Simulation summary

With r2SCAN meta-GGA, we obtain for the scandium magnesium aluminum boride ScMg2AlB8 in P6/mmm, #191 a conventional cell volume (12 atoms) of 112.4 Å³.

With DFT (PBEsol), we obtain for Ti4SiN2 in Cmcm a unit cell volume (28 atoms) of 331.9 Å³ and a volume per atom of 11.85 Å³.

With PBE+D3(BJ), we obtain for rock-salt barium telluride a unit cell volume (8 atoms) of 339.9 Å³.

Calculations on Al4Te2SeS in P3m1, #156 with PBE+D3(BJ) yield a conventional cell volume of 212.8 Å³, a number of formula units Z of 1 and a volume per atom of 26.60 Å³.

Calculations on Pb3Hg3S4Se2 in P3m1, #156 with B3PW91 yield a volume of the conventional unit cell of 385.9 Å³ and a number of formula units Z of 1.

With r2SCAN meta-GGA, we obtain for the Ca-Mg-In compound Ca2MgIn6 in P6/mmm, #191 a volume of the conventional unit cell (9 atoms) of 233.1 Å³.

Calculations on the Ca-Pd-In compound Ca2Pd3In5 in Cmc21, #36 with r2SCAN meta-GGA yield a volume of the unit cell (40 atoms) of 881.2 Å³.

Calculations on CdTe (cadmium telluride) with Stillinger-Weber (force field) yield a unit-cell volume (Z = 4) of 275.4 Å³.

With r2SCAN meta-GGA, we obtain for rock-salt scandium mononitride in Fm-3m, #225 a unit cell volume (8 atoms) of 91.00 Å³ and a volume per atom of 11.38 Å³.

Calculations on the barium mercury sulfide BaHgS2 in Pmc21, #26 with vdW-DF2 yield a unit cell volume of 495.0 Å³, a number of formula units Z of 4 and a volume per atom of 30.94 Å³.

With DFT (PBEsol), we obtain for the Ca-Mg-La compound CaMg6La in P-6m2, #187 a unit cell volume (8 atoms) of 212.4 Å³ and a volume per atom of 26.55 Å³.

With r2SCAN+rVV10, we obtain for fcc indium a unit cell volume (4 atoms) of 102.7 Å³.

With r2SCAN+D3(BJ), we obtain for the magnesium cadmium zinc oxide MgCdZnO3 in Cm, #8 a unit-cell volume (Z = 2) of 155.6 Å³.

With r2SCAN meta-GGA, we obtain for the scandium iron silicide Sc2Fe3Si5 in P4/mnc, #128 a cell volume V (Z = 4) of 534.0 Å³ and a volume per atom of 13.35 Å³.

With DFT (PBE), we obtain for Al4PAs2Sb in R3m, #160 a unit-cell volume (hexagonal axes, 24 atoms) of 585.5 Å³ and a volume per atom of 24.40 Å³.

With r2SCAN meta-GGA, we obtain for the niobium aluminum carbide Nb4AlC2 in Cmcm, #63 a unit-cell volume (Z = 4) of 393.1 Å³ and a volume per atom of 14.04 Å³.

Calculations on chalcopyrite MgSiAs2 in I-42d with r2SCAN+rVV10 yield a volume of the conventional unit cell of 370.2 Å³ and a number of atoms in the cell of 16.

With r2SCAN+rVV10, we obtain for the lanthanum silver antimonide LaAgSb in P63/mmc, #194 a conventional cell volume of 322.8 Å³, a number of atoms in the cell of 12 and a volume per atom of 26.90 Å³.

Calculations on the strontium copper hafnium selenide Sr2Cu2HfSe5 in C2/m, #12 with PET-OMat-S (machine-learned potential) yield a conventional cell volume (Z = 2) of 472.8 Å³ and a volume per atom of 23.64 Å³.

With r2SCAN meta-GGA, we obtain for the vanadium manganese boride VMnB2 in Pnma, #62 a unit cell volume of 141.9 Å³ and a number of formula units Z of 4.

With GFN1-xTB (tight binding), we obtain for the Cu-Pt compound CuPt7 in Fm-3m, #225 a cell volume V (Z = 4) of 536.8 Å³.

With r2SCAN meta-GGA, we obtain for the potassium silver copper selenide K2AgCuSe2 in P-4m2, #115 a volume of the unit cell of 147.5 Å³, a number of formula units Z of 1 and a volume per atom of 24.59 Å³.

Calculations on defect stannite zinc gallium selenide in I-42m, #121 with WC yield a cell volume of 328.5 Å³ and a number of formula units Z of 2.

Calculations on Hg3ZnSTe3 in R3m, #160 with r2SCAN0 yield a cell volume V (hexagonal axes, 24 atoms) of 732.9 Å³.

With DFT (PBEsol), we obtain for the titanium gallium nitride Ti3GaN in Cmcm, #63 a cell volume V of 265.6 Å³ and a number of formula units Z of 4.

With r2SCAN meta-GGA, we obtain for the Mn-Au-Zn compound MnAuZn2 in F-43m, #216 a unit cell volume (16 atoms) of 240.6 Å³.

With r2SCAN+rVV10, we obtain for the Cs-Ca-Bi compound CsCa4Bi3 in P4/mmm, #123 a cell volume (8 atoms) of 338.2 Å³ and a volume per atom of 42.27 Å³.

With MACE-MPA-0 (machine-learned potential), we obtain for Cu2InGaO4 in P-3m1 a unit-cell volume (8 atoms) of 103.6 Å³.

Calculations on the lead nickel fluoride PbNiF6 in R-3, #148 with r2SCAN meta-GGA yield a unit cell volume (hexagonal axes, 24 atoms) of 320.6 Å³.

With DFT (PBEsol), we obtain for BaZnGa2Si in I-4m2 a unit-cell volume (Z = 2) of 207.9 Å³.

Calculations on Ge5Si in P-3m1, #164 with r2SCAN meta-GGA yield a unit cell volume (12 atoms) of 267.2 Å³.

Calculations on Ni6GeTe2 in I4mm, #107 with r2SCAN meta-GGA yield a volume of the conventional unit cell of 259.0 Å³, a number of atoms in the cell of 18 and a volume per atom of 14.39 Å³.